Calculated properties

| Crystal | Symmetry | System | Theory | Result |
|---|---|---|---|---|
| V2Al | Cmcm | - | GGA-PBEsol | ΔHf -0.14 eV per atom |
| wurtzite-stannite Cu2ZnSiSe4 | - | phosphorus atom occupying a silicon lattice site (P_Si) | HSE | zero-phonon transition energy for hole capture by the q = 0 defect 0.97 eV; lattice reorganization energy λ (h⁺ capture, initial q = 0) 0.38 eV; mean energy of the phonons coupled to hole capture by a centre of charge 0 23 meV; Huang–Rhys factor (lower bound) for hole capture in the 0 charge state 16.6; classical barrier height Eb for nonradiative h⁺ capture at q = 0 0.24 eV; PL peak position for radiative hole capture by the 0 charge state 0.59 eV |